Computed values

1. CdPSe3 (space group No. 148): MACE-MPA-0+D3(BJ) (machine-learned potential) volume of the unit cell (hexagonal axes) 735.9 Å³, number of atoms in the cell 30
2. sodium hexafluorozirconate (space group No. 31): PBEsol unit cell volume 237.1 Å³, number of atoms in the cell 18, volume per atom 13.17 Å³
3. AlNaK2H5 (space group No. 8): r2SCAN volume of the conventional unit cell 1069 Å³, number of atoms in the cell 72
4. magnesium selenate (space group No. 31): r2SCAN unit cell volume (12 atoms) 140.5 Å³, volume per atom 11.71 Å³
5. ordered Hf1.5Zr0.5Sb (space group No. 12): r2SCAN unit cell volume (12 atoms) 265.0 Å³
6. ZrTiN2 (space group R-3m): CHGNet 0.3.0 (machine-learned potential) unit-cell volume (hexagonal axes) 130.8 Å³, number of formula units Z 3, volume per atom 10.90 Å³
7. aluminum monosulfide (space group No. 58): r2SCAN unit cell volume (Z = 4) 185.4 Å³
8. SnCuSc2N4 (space group No. 187): PBE cell volume (8 atoms) 109.0 Å³, volume per atom 13.62 Å³
9. Pt4BSi (space group No. 12): r2SCAN cell volume 170.2 Å³, number of atoms in the cell 12
10. rock-salt rubidium chloride: optB88-vdW cell volume V (8 atoms) 281.9 Å³
11. NiZnLa2O6 (space group No. 14): HSEsol cell volume V (20 atoms) 222.8 Å³
12. beta-hafnium nitride iodide: r2SCAN conventional cell volume (hexagonal axes) 385.7 Å³, number of formula units Z 6, volume per atom 21.43 Å³
13. Sn2Ag2La (space group No. 139): PBEsol volume of the conventional unit cell 238.0 Å³, number of atoms in the cell 10
14. W5Ge3 (space group No. 123): r2SCAN volume of the unit cell 132.2 Å³, number of formula units Z 1
15. thulium oxyselenide (space group No. 194): r2SCAN volume of the conventional unit cell (Z = 2) 164.1 Å³
16. sodium ferrite (space group No. 166): LDA conventional cell volume (hexagonal axes) 107.4 Å³, number of formula units Z 3